Calculated properties

According to HSE06, H$_{12}$CuSnN$_2$O$_6$ (space group No. 2) (remark: other calculations of this phase find no net moment) has a net moment of 1.00 μB/formula unit.
According to r2SCAN+U, monazite-type cerium orthovanadate (space group No. 14) (remark: the magnetic order is undecided) has a net moment of 1.00 μB/formula unit.
According to r2SCAN+U, YCr$_3$Ti$_4$O$_{12}$ (space group No. 204) (remark: the magnetic order is undecided) has a total magnetic moment of 4.99 μB per formula unit.
At the r²SCAN level, Ba$_2$Ti$_2$O$_5$ (space group No. 123) shows a magnetic moment per formula unit of 0.00 μB.
According to r2SCAN+rVV10, Ca$_2$MgN$_2$ (space group No. 139) has a net magnetic moment of 0.00 μB per formula unit.
At the rev-vdW-DF2 level, matlockite-type bismuthyl bromide shows a total spin moment per formula unit of 0.00 μB.
According to r²SCAN, CaLuAlO$_4$ (space group No. 129) has a net magnetic moment of 0.00 μB per formula unit.
According to r²SCAN, Li$_3$Cu$_2$As$_2$ (space group No. 166) has a net magnetic moment of 0.00 μB per formula unit.
According to r²SCAN, MgZn2(AsO4)2 (space group P21/c) has a magnetic moment of 0.00 μB/formula unit.
At the r²SCAN level, CaMnRhSi$_2$ (space group No. 119) shows a total spin moment of 2.76 μB/formula unit.
According to r²SCAN, Pb$_5$Zn$_2$F$_{14}$ (space group No. 2) has a net magnetic moment of 0.00 μB per formula unit.
At the r²SCAN level, WAl2 (space group Immm) shows a magnetic moment of 0.00 μB per formula unit.
According to r2SCAN+rVV10, Ni$_2$CoAl$_4$ (space group No. 123) has a total magnetic moment per formula unit of 1.47 μB.
At the r²SCAN level, Mg$_2$Zn$_3$Si (space group No. 194) shows a net magnetic moment of 0.00 μB per formula unit.
At the r²SCAN level, Sr2LuNbO6 (space group P21/c) shows a net magnetic moment of 0.00 μB per formula unit.
At the r²SCAN level, Ti2WIn (space group Fm-3m) shows a total magnetic moment of 0.00 μB per formula unit.